AlB2-type hafnium diboride by WC => unit-cell volume (3 atoms) 29.42 Å³, volume per atom 9.807 Å³
Nb2RuIr3 (space group P2/m) by DFT-r2SCAN => unit cell volume (6 atoms) 90.86 Å³
NbBGe2 (space group P3m1) by DFT (LDA) => cell volume 64.85 Å³, number of atoms in the cell 4
Sc2TiMgN (space group P4/mmm) by DFT-HSE06 => conventional cell volume (Z = 1) 84.20 Å³
TaNb2Au6In3 (space group Cmmm) by HSEsol => unit cell volume (24 atoms) 429.2 Å³
C16 Zr2Ni (space group I4/mcm) by revPBE => unit cell volume 225.5 Å³, number of atoms in the cell 12
Pt4Au (space group C2/m) by optB88-vdW => cell volume 162.5 Å³, number of formula units Z 2, volume per atom 16.25 Å³
SrAgBi (space group Pnma) by r²SCAN+rVV10 => unit cell volume 344.2 Å³, number of atoms in the cell 12, volume per atom 28.68 Å³
scandium oxyorthosilicate (space group I41/amd) by rigid-ion Morse (force field) => volume of the conventional unit cell 395.2 Å³, number of atoms in the cell 32
silver subfluoride (Ag2F) by DFT-PBE => unit cell volume (3 atoms) 46.96 Å³
AgBiF4 (space group P4/mmm) by PBEsol+D3(BJ) => volume of the unit cell (6 atoms) 89.16 Å³
Ca5Au4In (space group P4/mmm) by DFT-r2SCAN => conventional cell volume (Z = 1) 244.1 Å³, volume per atom 24.41 Å³